compound  symmetry  method  γ [mJ/(mol K²)]
HfFeGe  P63/mmc  PBEsol+DMFT  11.352